Simulation summary

Calculations on K$_2$IrS$_2$ in Immm with DFT-HSE06 yield a theoretical band-gap energy of 0.0 eV. Calculations on Ru$_2$CoNiAl$_4$ in P4mm with DFT-PBEsol yield an enthalpy of formation of -0.6 eV/atom. Calculations on IrInS$_4$ in P2/m with r2SCAN+D3(BJ)-ATM+SOC yield a theoretical minimum direct band gap of 1.212 eV. With r2SCAN+rVV10, we obtain for CePmO$_2$I$_2$ in P4mm (remark: 4f levels left out) a hull distance of 2 meV per atom, a density ρ of 6.24 g/cm³ and a net magnetic moment excluding Pm 4f moments of 1 μB per formula unit.